DFT results

a switching path predicts that BiCdO3 (space group R3) has an ideal polarisation reversal field of 24.5 MV/cm.
GLLB-SC predicts that rock-salt CsF (space group Fm-3m) has an effective mass of electrons of 0.44 mₑ.
DFT-PBE predicts that tetragonal CaZrCoSi (space group P4/nmm) has a maximum on-site magnetic moment of 0.19 μ_B, a net magnetization of 0.07 T, a magnitude of the spin polarisation of the Fermi-level density of states of 5 % and an energy by which FM order is favored over the best competing order of 0.0 meV per magnetic atom.
DFT-PBEsol gives zinc-blende CdSe (space group F-43m) (+0.8% biaxial strain in the (001) plane) a calculated band gap of 0.40 eV. In experiments on unstrained CdSe (zincblende, F-43m), the band gap is 1.7 eV (300 K).
hybrid DFT (HSE06) gives Ca2Y2S5 (space group P4/m) a calculated min. direct gap of 2.24 eV.
DFT-PBE predicts that orthorhombic Zr2TiVC4 (space group Pmmm) (+3% uniaxial strain along [100]) has a first-shell C bond distance (max.) of 2.314 angstrom and a mean lateral strain ε_lat of -0.610 %.
DFT (r2SCAN) predicts that orthorhombic W2IrPt (space group Pmm2) has a V/N of 15.0 Å³ per atom.
r2SCANh gives orthorhombic Sr3SnH2 (space group Cmcm) a magnetic moment per atom of 0.00 μB per atom.
DFT-PBEsol predicts that 2H-SiC (space group P63mc) has a lowest ω_opt(Γ) (< 0 if imaginary) of 252.1 cm⁻¹, an average lattice thermal conductivity at 300 K of 491.2 W/mK, a κph(300 K) perpendicular to the c axis of 514.4 W/mK, a phonon thermal conductivity along the c-axis at 300 K of 444.9 W/mK and an orientation-averaged phonon thermal conductivity at 300 K for isotopically pure material of 556.3 W/mK. Measurements on SiC (4H, P63mc) find a thermal conductivity of 345 W/(m K) (single crystal, along c, 300 K, semi-insulating). Measurements on SiC (6H, P63mc) find a thermal conductivity of 4.9 W/(cm K) (single crystal, in the basal plane, 300 K, n-type, N impurity 1e17 per cm3, longitudinal heat flow). Measurements on SiC (phase not stated) find a thermal conductivity of 5 W/(cm K) (approximate).
DFT-PBEsol gives cubic LuAl2 (space group Fd-3m) (on the lattice of LaAl2) an electron-phonon resistivity at 300 K of 32.0 μΩ·cm.
DFT (r2SCAN) predicts that monoclinic In7As3Sb4 (space group Cm) has an a-axis lattice constant of 19.56 angstrom, a length of lattice vector b of 4.505 angstrom, a unit-cell parameter c of 11.03 angstrom, a density of 5.580 g/cc, a nearest-neighbor distance averaged over all atoms of 2.712 angstrom and a β (conventional cell) of 111.8 degrees.
PET-OMat-S (machine-learned potential) predicts that TiTaN (space group P3m1) has a lowest ω_opt(Γ) (< 0 if imaginary) of 145.0 cm⁻¹.
DFT (r2SCAN) predicts that rock-salt TiC (space group Fm-3m) (+2.4% biaxial strain in the (001) plane, other dimensions held) has an average DOS within approximately ±0.2 eV of the Fermi level of 0.133 states/eV per atom, a free-carrier plasma energy averaged over all directions of 3.706 eV, a bare in-plane plasma frequency ωp,ab of 3.706 eV, a ħω_p,c of 3.707 eV, a product of resistivity and electron mean free path, averaged over directions of 24.51 10⁻¹⁶ Ω m² and an in-plane ρλ product of 24.80 10⁻¹⁶ Ω m².
DFT (r2SCAN) predicts that Sr2C2I (space group C2/c) has a magnetic moment per atom of 0.00 μB per atom.
hybrid DFT (HSE06) gives orthorhombic Ga4AlAs5 (space group Cmc21) a calculated min. direct gap of 1.75 eV. Experimentally, Al0.2Ga0.8As (alloy, F-43m) has a band gap of 1.76 eV (film, low temperature, -400 mV bias, photocurrent onset).
PBE0 predicts that tetragonal CaB2S4 (space group I-4) has a calculated min. direct gap of 5.40 eV and a density of 2.54 g/cc.